DFT results

With r2SCAN+rVV10, we obtain for LaYSiS₅ [Pmc2₁] a conventional cell volume (Z = 2) of 319.8 Å³ and a volume per atom of 19.99 Å³.
With HSE06, we obtain for Sr2Pb4Te5S [C2/m] a conventional cell volume of 819.9 Å³ and a number of formula units Z of 2.
Calculations on intermetallic Y₂MnRu₂ [Immm] with r2SCAN+rVV10 yield a conventional cell volume (Z = 2) of 199.4 Å³.
Calculations on BeCdSn2As4 [I-4] with PET-OMat-S+D3(BJ) (machine-learned potential) yield a conventional cell volume of 398.3 Å³ and a number of formula units Z of 2.
Calculations on copper gold nitride (Cu₃AuN) [Pm-3m] with PBEsol yield a conventional cell volume (5 atoms) of 58.71 Å³.
Calculations on lead niobium tin oxide (Pb₂NbSnO₆) [P4/mmm] with PBEsol yield a conventional cell volume of 135.5 Å³ and a number of formula units Z of 1.
With r²SCAN, we obtain for molybdenum monoxide [P-1] a conventional cell volume of 188.2 Å³ and a number of atoms in the cell of 16.
With LDA, we obtain for CdMg3TeSSe2 [Amm2] a conventional cell volume (16 atoms) of 430.2 Å³.